{"compound": "monoclinic Bi8 K2 Se13", "space_group": "C2/m", "system": "at 300 kelvin", "method": "r2SCAN+rVV10", "frequency below which heat is carried (50%) [cm-1]": 24, "frequency below which heat is carried (90%) [cm-1]": 69}
{"compound": "trigonal Cl6 In1 K1 Zr1", "space_group": "P-31c", "method": "r2SCAN+rVV10", "electron density of states mass [m_e]": 3.5, "effective density of conduction states at 300 K [per cm³]": 1.6e+20, "distance to the next conduction band [eV]": 0.10, "hole mass [m_e]": 0.87, "hole density of states mass [m_e]": 0.84, "effective density of valence states at 300 K [per cm³]": 1.9e+19}
{"compound": "Sr2PdAl2", "space_group": "C2/c", "method": "DFT (r2SCAN)", "mean Bader basin volume (Sr) [Å³]": 22.3, "mean Bader basin volume (Pd) [Å³]": 37.0, "mean Bader basin volume (Al) [Å³]": 27.0}
{"compound": "tetragonal Ba3 O5 Si1", "space_group": "I4/mcm", "system": "holes", "method": "HSE06 + SOC", "Seebeck coefficient at 300 K (doping 1e+18 per cm³) [μV/K]": 712, "Seebeck coefficient at 300 K (doping 1e+19 per cm³) [μV/K]": 515, "Seebeck coefficient at 300 K (doping 1e+20 per cm³) [μV/K]": 322, "Seebeck coefficient at 300 K (doping 1e+21 per cm³) [μV/K]": 148}
{"compound": "hexagonal Ag1 I1", "space_group": "P63mc", "system": "neutral missing iodine atom (site 2 of 2), 32-atom simulation cell, I-rich chemical potentials", "method": "DFT (PBEsol)", "remark": "doubtful: it includes the strain energy of another functional's geometry", "defect formation energy [eV]": 2.80}
{"compound": "monoclinic Ag1 B3 Pt6", "space_group": "Cm", "method": "DFT (r2SCAN)", "energy of formation [eV/atom]": -0.20}
{"compound": "triclinic Ge1 O7 W2", "space_group": "P-1", "method": "r2SCAN+U+rVV10", "volume [Å³/atom]": 10.7}
{"compound": "Mg2Mn3O8", "space_group": "R3m", "method": "r2SCAN+U", "mean field temperature [K]": 126, "Curie Weiss temperature [K]": 125}
{"compound": "tetragonal Pt1 Ta1", "space_group": "P4/nmm", "system": "(100) in-plane biaxial strain of -1.5%", "method": "EAM (force field)", "lowest optical phonon at the zone centre (negative if imaginary) [cm⁻¹]": 89.00}
{"compound": "cubic Ru1 Se1 Te1", "space_group": "P213", "method": "DFT (r2SCAN)", "electrons per atom (filled shells, Se 4p)": 4.3, "band centre from the valence band top (filled shells, Se 4p) [eV]": -3.60}
{"compound": "R-3m TlSbTe2(0001) on Pmn21 Ag3PS4(010)", "method": "r2SCAN+rVV10", "work of separation [J/m²]": 0.33, "shortest distance across [Å]": 3.02, "interface dipole [eV]": -0.68}
{"compound": "tetragonal K2 S1 Sb2 Sc2", "space_group": "I4/mmm", "method": "r2SCAN+rVV10", "states at Fermi level with spin-orbit coupling [per eV per atom]": 0.17}
{"compound": "Pd3AuBi2Sb6", "space_group": "R-3", "system": "neutral Bi vacancy, 48-atom cell, from the pure elements", "method": "hybrid DFT (HSE06)", "remark": "doubtful: it includes the strain energy of another functional's geometry", "defect formation energy [eV]": 1.26}
{"compound": "tetragonal Cu1 O4 Y2", "space_group": "I4/mmm", "method": "r2SCAN+U", "electrons per atom (filled shells, Y 4d)": 1.2, "band centre from the valence band top (filled shells, Y 4d) [eV]": -2.70, "electrons per atom (filled shells, Cu 3d)": 9.2, "band centre from the valence band top (filled shells, Cu 3d) [eV]": -3.93, "electrons per atom (filled shells, O 2p)": 5.0, "band centre from the valence band top (filled shells, O 2p) [eV]": -2.23}
{"compound": "monoclinic Br4 Ge2 Hg1", "space_group": "Cm", "method": "r2SCAN+rVV10", "energy above hull [meV/atom]": 107, "cohesive energy [eV/atom]": 2.51, "density [g/cm³]": 4.96, "formation energy with spin-orbit coupling [eV/atom]": -0.388}
{"compound": "monoclinic Cr1 I6 U1", "space_group": "C2/m", "method": "hybrid DFT (HSE06)", "sizes of the largest moments within atomic spheres (Cr) [μB]": 3.67, "sizes of the largest moments within atomic spheres (U) [μB]": 2.10}
{"compound": "monoclinic Ga1 La4 Mg1", "space_group": "Pm", "method": "DFT (r2SCAN)", "elastic constant (C44) [GPa]": 20.4, "elastic constant (C55) [GPa]": 14.4, "elastic constant (C66) [GPa]": 22.4, "elastic constant (C15) [GPa]": 2.8, "elastic constant (C25) [GPa]": 5.8, "elastic constant (C35) [GPa]": -0.7}
{"compound": "ThNi2Zn", "space_group": "R-3m", "method": "DFT (r2SCAN)", "absorption of a small sphere in water (400 to 700 nm) [μm²/μm³]": 17, "absorption of a small sphere in water (700 to 1350 nm) [μm²/μm³]": 4.6}
{"compound": "tetragonal Co2 Ni1 Pt1 Ru2", "space_group": "P4/mmm", "method": "DFT (PBEsol)", "lowest optical phonon at the zone centre (negative if imaginary) [cm⁻¹]": 103.8}
{"compound": "tetragonal Bi2 Cl1 O4 Tm1", "space_group": "P4/mmm", "method": "DFT (r2SCAN)", "quadrupole coupling size (O) [MHz]": 3.79, "highest NQR line (O) [MHz]": 1.01}
{"compound": "orthorhombic As3 In5 O2 S1", "space_group": "Pmm2", "system": "uniaxially strained by -0.8% along [100]", "method": "PET-OMat-S (machine-learned potential)", "lowest optical phonon at the zone centre (negative if imaginary) [cm⁻¹]": 19.58}
{"compound": "tetragonal Ac5 Ba1 Sb2 Te4", "space_group": "P4/mmm", "method": "r2SCAN+rVV10", "computed band gap [eV]": 0.00}
{"compound": "trigonal Hf3 S1 Se2 Te3", "space_group": "P3m1", "method": "r2SCAN+rVV10", "volume [Å³/atom]": 27.4}
{"compound": "triclinic Bi2 Br7 Cs1", "space_group": "P-1", "method": "r2SCAN+rVV10 and r2SCAN", "strongest infrared line [cm-1]": 130, "strongest infrared line's intensity [km/mol]": 262, "total infrared intensity [km/mol]": 1417, "highest polar longitudinal frequency [cm-1]": 202}